Computed values

## CrTiNbO6 [P312, no. 149]
a learned potential, harmonic, on a structure that the potential relaxed and DFT didn't results
MLIP-predicted lowest ω_opt(Γ) (< 0 if imaginary): -131 cm-1
maximum phonon frequency at Γ from a machine-learned interatomic potential (no NAC): 827 cm-1
lowest phonon frequency at cell-doubling wavevectors from a machine-learning potential (negative if imaginary): -76 cm-1
MLIP minimum phonon frequency ω_min (negative if imaginary, otherwise 0): -131 cm-1
highest phonon frequency from a machine-learned interatomic potential: 865 cm-1

## CoSnNb2O8 [Pmna, no. 53]
a learned potential, harmonic, on a structure that the potential relaxed and DFT didn't results
MLIP-predicted lowest ω_opt(Γ) (< 0 if imaginary): 45 cm-1
maximum phonon frequency at Γ from a machine-learned interatomic potential (no NAC): 833 cm-1
lowest phonon frequency at cell-doubling wavevectors from a machine-learning potential (negative if imaginary): 39 cm-1
MLIP minimum phonon frequency ω_min (negative if imaginary, otherwise 0): 0 cm-1
highest phonon frequency from a machine-learned interatomic potential: 852 cm-1
⟨ωph⟩ (ML potential): 378 cm-1

## Sc3Se5 [C2/m, no. 12]
PET-MAD, harmonic, on a structure that the potential relaxed and DFT didn't results
MLIP-predicted lowest ω_opt(Γ) (< 0 if imaginary): 34 cm-1
maximum phonon frequency at Γ from a machine-learned interatomic potential (no NAC): 285 cm-1
lowest phonon frequency at cell-doubling wavevectors from a machine-learning potential (negative if imaginary): 18 cm-1
MLIP minimum phonon frequency ω_min (negative if imaginary, otherwise 0): 0 cm-1
highest phonon frequency from a machine-learned interatomic potential: 295 cm-1
⟨ωph⟩ (ML potential): 154 cm-1

## IrV2O7 [C2/c, no. 15]
PET-MAD, harmonic, on a structure that the potential relaxed and DFT didn't results
MLIP-predicted lowest ω_opt(Γ) (< 0 if imaginary): 122 cm-1
maximum phonon frequency at Γ from a machine-learned interatomic potential (no NAC): 894 cm-1
lowest phonon frequency at cell-doubling wavevectors from a machine-learning potential (negative if imaginary): 48 cm-1
MLIP minimum phonon frequency ω_min (negative if imaginary, otherwise 0): 0 cm-1
highest phonon frequency from a machine-learned interatomic potential: 911 cm-1
⟨ωph⟩ (ML potential): 400 cm-1

## CaIn2O2 [P-3m1, no. 164]
PET-MAD, harmonic, on a structure that the potential relaxed and DFT didn't results
MLIP-predicted lowest ω_opt(Γ) (< 0 if imaginary): 29 cm-1
maximum phonon frequency at Γ from a machine-learned interatomic potential (no NAC): 478 cm-1
lowest phonon frequency at cell-doubling wavevectors from a machine-learning potential (negative if imaginary): 11 cm-1
MLIP minimum phonon frequency ω_min (negative if imaginary, otherwise 0): 0 cm-1
highest phonon frequency from a machine-learned interatomic potential: 480 cm-1
⟨ωph⟩ (ML potential): 190 cm-1

## Mg3TiO5 [Cmcm, no. 63]
PET-MAD, harmonic, on a structure that the potential relaxed and DFT didn't results
MLIP-predicted lowest ω_opt(Γ) (< 0 if imaginary): 90 cm-1
maximum phonon frequency at Γ from a machine-learned interatomic potential (no NAC): 795 cm-1
lowest phonon frequency at cell-doubling wavevectors from a machine-learning potential (negative if imaginary): 43 cm-1
MLIP minimum phonon frequency ω_min (negative if imaginary, otherwise 0): 0 cm-1
highest phonon frequency from a machine-learned interatomic potential: 825 cm-1
⟨ωph⟩ (ML potential): 397 cm-1